First-principles data

With r²SCANh, we obtain for Cs₂HgS₈Sn₃ [#19] a conventional cell volume (Z = 4) of 1797 Å³.